First-principles data

With r2SCAN meta-GGA, we obtain for antimony-121 Mössbauer spectra of TaNb14Sb [P4/mmm] a Sb isomer shift δ (vs. InSb) of 2.74 mm/s, a nuclear quadrupole coupling constant of antimony of 0.21 mm/s, a Vzz(Sb) of -0.49 ×10²¹ V/m² and an asymmetry parameter of the electric field gradient at Sb of 0.00. Calculations on the 121Sb Mössbauer spectrum of Pt4Cu3Sb [I4/mmm] with r2SCAN meta-GGA yield a Sb isomer shift δ (vs. InSb) of 2.49 mm/s, a nuclear quadrupole coupling constant of antimony of 2.46 mm/s, a Vzz(Sb) of -5.60 ×10²¹ V/m² and an asymmetry parameter of the electric field gradient at Sb of 0.00. With r2SCAN meta-GGA, we obtain for antimony-121 Mössbauer spectra of Ca8Pd2Sb [C2/m] a Sb isomer shift δ (vs. InSb) of 0.74 mm/s, a nuclear quadrupole coupling constant of antimony of -6.27 mm/s, a Vzz(Sb) of 14.3 ×10²¹ V/m² and an asymmetry parameter of the electric field gradient at Sb of 0.52. Calculations on antimony-121 Mössbauer spectra of GdYScSbO7 [Imma] with r2SCAN meta-GGA yield a Sb isomer shift δ (vs. InSb) of 8.21 mm/s, a nuclear quadrupole coupling constant of antimony of -5.14 mm/s, a Vzz(Sb) of 11.7 ×10²¹ V/m² and an asymmetry parameter of the electric field gradient at Sb of 0.34. Calculations on antimony-121 Mössbauer spectra of Y6SbAs3P2 [C2/m] with r2SCAN meta-GGA yield a Sb isomer shift δ (vs. InSb) of 1.37 mm/s, a nuclear quadrupole coupling constant of antimony of 0.45 mm/s, a Vzz(Sb) of -1.02 ×10²¹ V/m² and an asymmetry parameter of the electric field gradient at Sb of 0.76. Calculations on antimony-121 Mössbauer spectra of Na2Cr2SbS6 [C2/m] with r2SCAN meta-GGA yield a Sb isomer shift δ (vs. InSb) of -4.29 mm/s, a nuclear quadrupole coupling constant of antimony of 1.81 mm/s, a Vzz(Sb) of -4.13 ×10²¹ V/m² and an asymmetry parameter of the electric field gradient at Sb of 0.39. Calculations on antimony-121 Mössbauer spectra of C10H16ClN2S4Sb [P-1] with r2SCAN+rVV10 yield a Sb isomer shift δ (vs. InSb) of -5.78 mm/s, a nuclear quadrupole coupling constant of antimony of 8.34 mm/s, a Vzz(Sb) of -19.0 ×10²¹ V/m² and an asymmetry parameter of the electric field gradient at Sb of 0.16. Calculations on antimony-121 Mössbauer spectra of Zr5Sb3P [P6_3/mcm] with r2SCAN meta-GGA yield a Sb isomer shift δ (vs. InSb) of 1.77 mm/s, a nuclear quadrupole coupling constant of antimony of -5.90 mm/s, a Vzz(Sb) of 13.5 ×10²¹ V/m² and an asymmetry parameter of the electric field gradient at Sb of 0.43. Calculations on antimony-121 Mössbauer spectra of K5AuSb2 [R-3m] with r2SCAN+rVV10 yield a Sb isomer shift δ (vs. InSb) of 1.08 mm/s, a nuclear quadrupole coupling constant of antimony of -5.18 mm/s, a Vzz(Sb) of 11.8 ×10²¹ V/m² and an asymmetry parameter of the electric field gradient at Sb of 0.00. With r2SCAN meta-GGA, we obtain for the 121Sb Mössbauer spectrum of SrNi2Sb2 [I4/mmm] a Sb isomer shift δ (vs. InSb) of 1.17 mm/s, a nuclear quadrupole coupling constant of antimony of -9.42 mm/s, a Vzz(Sb) of 21.5 ×10²¹ V/m² and an asymmetry parameter of the electric field gradient at Sb of 0.00. With r2SCAN+rVV10, we obtain for antimony-121 Mössbauer spectra of Y4SiSb2 [I-42d] a Sb isomer shift δ (vs. InSb) of 1.63 mm/s. With r2SCAN meta-GGA, we obtain for antimony-121 Mössbauer spectra of Pt3Bi2Sb2 [P2_1/c] a Sb isomer shift δ (vs. InSb) of -0.51 mm/s, a nuclear quadrupole coupling constant of antimony of -4.76 mm/s, a Vzz(Sb) of 10.8 ×10²¹ V/m² and an asymmetry parameter of the electric field gradient at Sb of 0.43. Calculations on antimony-121 Mössbauer spectra of K3CmSb2O6 [P-3m1] with r2SCAN meta-GGA yield a Sb isomer shift δ (vs. InSb) of 0.51 mm/s, a nuclear quadrupole coupling constant of antimony of 13.79 mm/s, a Vzz(Sb) of -31.4 ×10²¹ V/m² and an asymmetry parameter of the electric field gradient at Sb of 0.00. Calculations on the 121Sb Mössbauer spectrum of La6SbAs3Te2 [C2/m] with r2SCAN+rVV10 yield a Sb isomer shift δ (vs. InSb) of 1.09 mm/s, a nuclear quadrupole coupling constant of antimony of -0.69 mm/s, a Vzz(Sb) of 1.57 ×10²¹ V/m² and an asymmetry parameter of the electric field gradient at Sb of 0.05. With r2SCAN meta-GGA, we obtain for antimony-121 Mössbauer spectra of Hf6PdSb2 [P-62m] a Sb isomer shift δ (vs. InSb) of 2.38 mm/s, a nuclear quadrupole coupling constant of antimony of 0.32 mm/s, a Vzz(Sb) of -0.73 ×10²¹ V/m² and an asymmetry parameter of the electric field gradient at Sb of 0.00. Calculations on antimony-121 Mössbauer spectra of Ba6BiSb2I3 [C2/m] with r2SCAN+rVV10 yield a Sb isomer shift δ (vs. InSb) of 1.16 mm/s, a nuclear quadrupole coupling constant of antimony of -2.12 mm/s, a Vzz(Sb) of 4.84 ×10²¹ V/m² and an asymmetry parameter of the electric field gradient at Sb of 0.05.